First-principles data

rhombohedral TlErS2 (thallium erbium sulfide) (R-3m, #166)
functional: r2SCAN+rVV10
isochoric heat capacity CV at T = 50 K: 40.0 J/(mol K)
isochoric heat capacity CV at T = 100 K: 67.6 J/(mol K)
isochoric heat capacity CV at T = 200 K: 88.8 J/(mol K)
isochoric heat capacity CV at T = 298 K: 94.4 J/(mol K)
isochoric heat capacity CV at T = 600 K: 98.4 J/(mol K)
isochoric heat capacity CV at T = 1000 K: 99.2 J/(mol K)

hexagonal LaFe6Si6 (lanthanum iron silicide) (P6/mmm, #191)
functional: DFT (r2SCAN)
energy above hull (E_hull): 126 meV per atom
cohesive energy (E_coh): 4.85 eV/atom
density of states at the Fermi level: 0.36 per eV per atom
bare electronic specific heat coefficient γ: 11.2 mJ/(mol K²)
density: 6.05 g/cm3

tetragonal NbNi14Ge (niobium nickel germanide) (P4/mmm, #123)
functional: DFT (r2SCAN)
energy above hull (E_hull): 56 meV per atom
cohesive energy (E_coh): 4.79 eV/atom
density of states at the Fermi level: 1.08 per eV per atom
bare electronic specific heat coefficient γ: 40.6 mJ/(mol K²)
density: 9.26 g/cm3

beta-Nb2C (P-31m)
functional: PBEsol+DMFT
Sommerfeld parameter γ: 2.661 mJ/(mol K²)
expt.: NbC0.5 (alloy, orthorhombic): Sommerfeld coefficient = 0.839 mJ/(mol K²)

monoclinic KMo2O2Cl6 (C2/m, #12)
functional: r2SCAN+U+rVV10
energy above hull (E_hull): 23 meV per atom
density of states at the Fermi level: 0.20 per eV per atom
bare electronic specific heat coefficient γ: 5.2 mJ/(mol K²)
density: 3.30 g/cm3

rhombohedral V3N2 (vanadium nitride) (R-3c, #167)
functional: DFT (r2SCAN)
energy above hull (E_hull): 47 meV per atom
cohesive energy (E_coh): 5.87 eV/atom
density of states at the Fermi level: 0.70 per eV per atom
bare electronic specific heat coefficient γ: 8.20 mJ/(mol K²)
density: 6.18 g/cm3

monoclinic Hf2CoGe2 (hafnium cobalt germanide) (C2/m, #12)
functional: DFT (r2SCAN)
energy above hull (E_hull): 13 meV per atom
cohesive energy (E_coh): 5.68 eV/atom
density of states at the Fermi level: 0.56 per eV per atom
bare electronic specific heat coefficient γ: 6.60 mJ/(mol K²)
density: 11.44 g/cm3
ΔEf with SOC: -0.643 eV/atom

cubic HfRu2Ge (hafnium ruthenium germanide) (Fm-3m, #225)
functional: DFT (r2SCAN)
minimum optical phonon frequency ω_min at the Γ point (imaginary modes negative): 175.3 cm⁻¹
mean linear thermal expansivity at 300 K: 7.162 10⁻⁶/K
average Grüneisen parameter at 300 K: 1.947
isobaric heat capacity at 300 K: 95.04 J/(mol K)
298.15 K entropy: 123.68 J/(mol K)